* Ba3Pd4 (Immm): r2SCAN conventional cell volume (14 atoms) 400.0 Å³
* Co4GeSi3 (R3): MACE-MPA-0 (machine-learned potential) cell volume V (hexagonal axes) 267.2 Å³, number of atoms in the cell 24
* YMnB (Cmcm): r2SCAN unit-cell volume 188.6 Å³, number of formula units Z 4, volume per atom 15.72 Å³
* Ge3Si (P-4m2): LDA volume of the unit cell 86.39 Å³, number of atoms in the cell 4
* BiSb3Se4Te2 (Pm): PET-MAD-S 1.6+D3(BJ) (machine-learned potential) cell volume 292.9 Å³, number of atoms in the cell 10
* Ti5In (Cmmm): r2SCAN conventional cell volume 216.2 Å³, number of atoms in the cell 12
* Pd2CuSn4 (C2/m): PET-MAD-S 1.6 (machine-learned potential) volume of the unit cell 292.5 Å³, number of formula units Z 2
* CsNiPaS3 (P21/m): r²SCAN+rVV10 unit-cell volume (Z = 2) 314.9 Å³
* PbSn5O6 (P4mm): HSE06 volume of the conventional unit cell 225.6 Å³, number of atoms in the cell 12
* IrAsS (Pmn21): PBEsol unit cell volume 100.1 Å³, number of atoms in the cell 6
* K3BrI2 (Imm2): PET-OMAD-S (machine-learned potential) volume of the unit cell (12 atoms) 671.0 Å³
* Nb4Pt (Fmmm): HSE06 cell volume V 344.1 Å³, number of atoms in the cell 20, volume per atom 17.21 Å³
* Li4CoAlO6 (C2): r²SCAN+U volume of the unit cell 193.2 Å³, number of formula units Z 2
* CaLaRh2N2 (P-4m2): r2SCAN cell volume V (6 atoms) 102.8 Å³, volume per atom 17.13 Å³
* NiZn2 (P-3): r2SCAN cell volume (Z = 3) 110.7 Å³, volume per atom 12.30 Å³
* Mg3ZnGe2Si2N8 (P1): r2SCAN unit cell volume (16 atoms) 176.9 Å³
* SrIr3B2 (P6/mmm): r2SCAN unit cell volume 82.14 Å³, number of formula units Z 1
* NbCr3C4 (C2/m): PBE volume of the conventional unit cell (16 atoms) 150.8 Å³, volume per atom 9.425 Å³
* Co2NiAl (I4/mmm): EAM (force field) volume of the conventional unit cell 98.42 Å³, number of atoms in the cell 8
* PbTb2Te4 (Pnma): r²SCAN+rVV10 volume of the conventional unit cell 955.1 Å³, number of formula units Z 4
* anatase (titanium dioxide): PBE volume of the conventional unit cell 140.4 Å³, number of atoms in the cell 12
* Pb6S5Se (C2/m): PBEsol unit cell volume (24 atoms) 627.7 Å³
* TaNi7 (Fm-3m): EAM (force field) unit cell volume 366.4 Å³, number of formula units Z 4
* HgFeI4 (I-4): r²SCAN+U+rVV10 cell volume V (Z = 2) 466.6 Å³, volume per atom 38.88 Å³